Calculated properties

When tetragonal AgGaS2 (103) with a tetragonal CuInSe2 (103) overlayer is calculated with r2SCAN+rVV10 (remark: not checked against measurements), the valence offset (film less substrate) is 0.83 eV and the conduction offset (film less substrate) is -0.74 eV.

We ran r2SCAN+rVV10 with HSE06 band edges on I-42d CuAlSe2(101) on F-43m CdSe(110) and found that its valence offset (film less substrate) is 0.405 eV and its conduction offset (film less substrate) is 1.32 eV.

We ran r2SCAN+rVV10 with HSE06 band edges on Fm-3m CaF2(110) on Cmc21 SrBi2Ta2O9(100) and found that its valence offset (film less substrate) is -2.53 eV and its conduction offset (film less substrate) is 3.23 eV.

When brownmillerite Ba2In2O5 (100) with a cubic FeSi (100) overlayer is calculated with r2SCAN+rVV10 with HSE06 band edges, the valence offset (film less substrate) is -0.19 eV and the conduction offset (film less substrate) is -0.91 eV.

When I41/a HfGeO4(001) on F-43m CdTe(100) is calculated with r2SCAN+rVV10 with HSE06 band edges, the valence offset (film less substrate) is -3.93 eV and the conduction offset (film less substrate) is 1.02 eV.

When monoclinic ZnV2O6 (001) with a cubic SiGe (110) overlayer is calculated with r2SCAN+rVV10 with HSE06 band edges, the valence offset (film less substrate) is 2.98 eV and the conduction offset (film less substrate) is 0.408 eV.

When C2/c LuNbO4(110) on Pnna BiTaO4(100) is calculated with r2SCAN+rVV10 with HSE06 band edges, the valence offset (film less substrate) is 0.03 eV and the conduction offset (film less substrate) is 1.02 eV.

When cubic ZnSe (110) with a tetragonal Si3Ge (112) [diamond structure (110)] overlayer is calculated with r2SCAN+rVV10 (remark: not checked against measurements), the valence offset (film less substrate) is 0.94 eV and the conduction offset (film less substrate) is -0.38 eV.

When cubic BeSe (100) with an orthorhombic P2O5 (100) overlayer is calculated with r2SCAN+rVV10 with HSE06 band edges, the valence offset (film less substrate) is -6.27 eV and the conduction offset (film less substrate) is -2.00 eV.

We ran r2SCAN+rVV10 with HSE06 band edges on tetragonal ThOS (001) with a tetragonal BiOI (001) overlayer and found that its valence offset (film less substrate) is -0.793 eV and its conduction offset (film less substrate) is -0.630 eV.

We ran r2SCAN+rVV10 with HSE06 band edges on tetragonal SnO2 (100) with a rhombohedral NaInSe2 (11-20) overlayer and found that its valence offset (film less substrate) is 2.25 eV and its conduction offset (film less substrate) is 1.18 eV.

When orthorhombic InGaN2 (100) [wurtzite (11-20)] with a monoclinic Al2O3 (100) overlayer is calculated with r2SCAN+rVV10 with HSE06 band edges, the valence offset (film less substrate) is -1.37 eV and the conduction offset (film less substrate) is 3.67 eV.